Computed values

Compound, Space group, System, Method, Result
orthorhombic CdZn3O4(110) surface, #31, "CdO-terminated, with ZnO beneath", DFT-r2SCAN, vertical relaxation of surface oxygen (negative towards the centre of the slab) -0.04 angstrom; vertical relaxation of surface cadmium (negative towards the centre of the slab) -0.10 angstrom
monoclinic Mg2HgSe3(010) surface, #9, "MgHgSe2-terminated, with Mg2Se2 beneath", r2SCAN+rVV10, vertical relaxation of surface selenium (negative towards the centre of the slab) 0.17 angstrom; vertical relaxation of surface mercury (negative towards the centre of the slab) -0.51 angstrom; vertical relaxation of surface magnesium (negative towards the centre of the slab) -0.48 angstrom
monoclinic Pb2CrF7(10-2) surface, #14, "F-terminated, with F, F and F beneath", r2SCAN+U, vertical relaxation of surface fluorine (negative towards the centre of the slab) -0.34 angstrom
monoclinic LiGeTaO5(110) surface, #15, "Ge-terminated, with LiO2 beneath", DFT-r2SCAN, vertical relaxation of surface germanium (negative towards the centre of the slab) -0.99 angstrom
tetragonal SrMnCuGe2(001) surface, #119, "terminated by a half layer of Sr, with Ge beneath", DFT-r2SCAN, vertical relaxation of surface strontium (negative towards the centre of the slab) -0.30 angstrom
K2CuP4O12, Cc, "(010) surface, ending in 2 O over 2 P", DFT-r2SCAN, vertical relaxation of surface oxygen (negative towards the centre of the slab) 0.00 angstrom
hexagonal BaAgSb(10-12) surface, #194, "AgSb-terminated, with 2 Ba beneath", r2SCAN+rVV10, vertical relaxation of surface silver (negative towards the centre of the slab) -0.21 angstrom; vertical relaxation of surface antimony (negative towards the centre of the slab) -0.11 angstrom
triclinic Tl3B3S10(112) surface, #2, "terminated by 2 S, with 2 S and S beneath", DFT-r2SCAN, vertical relaxation of surface sulfur (negative towards the centre of the slab) -0.05 angstrom
GdSi, Pnma, "(210) surface, ending in Si over Gd", DFT-r2SCAN, vertical relaxation of surface silicon (negative towards the centre of the slab) -0.02 angstrom
rhombohedral Bi2AsTe(0001) surface, #166, "terminated by a half layer of Te, with Bi beneath", r2SCAN+rVV10, vertical relaxation of surface tellurium (negative towards the centre of the slab) 0.04 angstrom
monoclinic Mn5O8(110) surface, #12, "O-terminated, with O and Mn beneath", r2SCAN+U, vertical relaxation of surface oxygen (negative towards the centre of the slab) -0.12 angstrom
L21 Pd2MnIn(100) surface, -, "terminated by a half layer of MnIn, with 2 Pd beneath", DFT-r2SCAN, vertical relaxation of surface manganese (negative towards the centre of the slab) -0.22 angstrom; vertical relaxation of surface indium (negative towards the centre of the slab) -0.14 angstrom
HfS3, Cmcm, "(130) surface, ending in S over S (out of HfS), Hf (out of HfS), S and S", r2SCAN+rVV10, vertical relaxation of surface sulfur (negative towards the centre of the slab) -0.11 angstrom
orthorhombic CaCuSn3(001) surface, #65, "terminated by a half layer of CaSn, with CuSn2 beneath", DFT-r2SCAN, vertical relaxation of surface calcium (negative towards the centre of the slab) -0.38 angstrom; vertical relaxation of surface tin (negative towards the centre of the slab) 0.10 angstrom
monoclinic C10H12Br4N2Pb(110) surface, #12, "PbBr2-terminated, with 2 H beneath", r2SCAN+rVV10, vertical relaxation of surface lead (negative towards the centre of the slab) -0.20 angstrom
monoclinic AgCdAlTe3(010) surface, #8, "AgCdAlTe3-terminated, with AgCdAlTe3 beneath", r2SCAN+rVV10, vertical relaxation of surface aluminum (negative towards the centre of the slab) -0.70 angstrom; vertical relaxation of surface cadmium (negative towards the centre of the slab) -0.61 angstrom; vertical relaxation of surface silver (negative towards the centre of the slab) -0.69 angstrom
monoclinic Ni3Ge4(001) surface, #12, "NiGe-terminated, with Ge beneath", DFT-r2SCAN, vertical relaxation of surface germanium (negative towards the centre of the slab) -0.12 angstrom; vertical relaxation of surface nickel (negative towards the centre of the slab) -0.16 angstrom
beta-lithium ammonium sulphate(010) surface, #33, "H-terminated, with H, NO and 2 H beneath", DFT-r2SCAN, vertical relaxation of surface hydrogen (negative towards the centre of the slab) -0.22 angstrom
monoclinic HgCd4O5(31-2) surface, #12, "HgCd4O5-terminated, with HgCd4O5 beneath", DFT-r2SCAN, vertical relaxation of surface cadmium (negative towards the centre of the slab) -0.01 angstrom
tetragonal ThBi2(100) surface, #129, "terminated by a half layer of ThBi2, with ThBi2 beneath", r2SCAN+rVV10, vertical relaxation of surface thorium (negative towards the centre of the slab) -0.43 angstrom; vertical relaxation of surface bismuth (negative towards the centre of the slab) 0.00 angstrom
fcc calcium metal(110) surface, -, "terminated by a half layer of Ca, with Ca beneath", DFT-r2SCAN, vertical relaxation of surface calcium (negative towards the centre of the slab) -0.14 angstrom
CsCl-type HoHg(110) surface, -, "HoHg-terminated, with HoHg beneath", DFT-r2SCAN, vertical relaxation of surface mercury (negative towards the centre of the slab) -0.07 angstrom; vertical relaxation of surface holmium (negative towards the centre of the slab) -0.02 angstrom
PbSb2O6-type SrSb2O6, P-31m, "(10-11) surface, ending in O over O and Sb", DFT-r2SCAN, vertical relaxation of surface oxygen (negative towards the centre of the slab) -0.07 angstrom
tetragonal CaGa4(112) surface, #139, "Ga-terminated, with CaGa2 beneath", DFT-r2SCAN, vertical relaxation of surface gallium (negative towards the centre of the slab) -0.12 angstrom
orthorhombic BaSrZn3(0121) surface, #63, "Ba-terminated, with 2 Zn (out of Sr2Zn6), Ba, a half layer of Sr2Zn6, Ba, Sr2Zn4 (out of Sr2Zn6) and Ba beneath", r2SCAN+rVV10, vertical relaxation of surface barium (negative towards the centre of the slab) -0.01 angstrom
triclinic Ge2O3F2(110) surface, #2, "O-terminated, with F (out of GeF), a half layer of F, Ge (out of GeF), Ge, O and O beneath", DFT-r2SCAN, vertical relaxation of surface oxygen (negative towards the centre of the slab) -1.18 angstrom
tetragonal TbPd2Si2(001) surface, #139, "terminated by a half layer of Tb, with Si beneath", DFT-r2SCAN, vertical relaxation of surface terbium (negative towards the centre of the slab) -0.34 angstrom
α-pentatantalum trisilicide(110) surface, #140, "terminated by a half layer of Si, with 2 Ta beneath", DFT-r2SCAN, vertical relaxation of surface silicon (negative towards the centre of the slab) -0.07 angstrom
tetragonal LiSrN(100) surface, #131, "terminated by a half layer of Sr2N, with Li2N beneath", DFT-r2SCAN, vertical relaxation of surface strontium (negative towards the centre of the slab) -0.10 angstrom; vertical relaxation of surface nitrogen (negative towards the centre of the slab) -0.27 angstrom
rhombohedral LaNi2Si(10-14) surface, #166, "Ni-terminated, with LaSi beneath", DFT-r2SCAN, vertical relaxation of surface nickel (negative towards the centre of the slab) -0.34 angstrom
CaMnTeO6, P312, "(0001) surface, ending in half a plane of Ca over 3 O", r2SCAN+U, vertical relaxation of surface calcium (negative towards the centre of the slab) -0.50 angstrom
cubic Cu3Sn(110) surface, #221, "terminated by a half layer of Cu, with CuSn beneath", DFT-r2SCAN, vertical relaxation of surface copper (negative towards the centre of the slab) -0.51 angstrom